Simulation summary

orthorhombic FeCo2Ni4Zn (space group #25) by PBEsol -> unit-cell volume 85.97 Å³, number of atoms in the cell 8
monoclinic Ca4Cu2ZnSi3 (space group #11) by r2SCAN -> unit-cell volume 442.8 Å³, number of atoms in the cell 20
calcite-type FeBO3 (space group R-3c) by revPBE -> unit-cell volume (hexagonal axes, 30 atoms) 282.3 Å³
monoclinic ordered FeAl1.5Ga0.5 (space group #5) by r²SCAN+rVV10 -> unit-cell volume (12 atoms) 149.7 Å³
ZrSi6C4Ge3 (space group R3m) by AM05 -> unit-cell volume (hexagonal axes) 607.9 Å³, number of formula units Z 3
cubic MgAgIn (space group #216) by optPBE-vdW -> unit-cell volume (Z = 4) 285.6 Å³
cubic LiPt2Ge (space group #225) by SevenNet-l3i5 (machine-learned potential) -> unit-cell volume (16 atoms) 226.8 Å³, volume per atom 14.17 Å³
cubic ZrRuNiAl (space group #216) by LDA -> unit-cell volume 228.8 Å³, number of atoms in the cell 16
Pb4SSe3 (space group P4/mmm) by r2SCAN -> unit-cell volume 230.4 Å³, number of formula units Z 1, volume per atom 28.79 Å³
alpha-MoSi2 by PBE -> unit-cell volume (Z = 2) 81.48 Å³
trigonal TeAsCl (space group #156) by r²SCAN+D3(BJ) -> unit-cell volume (Z = 1) 80.20 Å³
BaCuZn2 (space group R3m) by HSE06 -> unit-cell volume (hexagonal axes) 294.3 Å³, number of formula units Z 3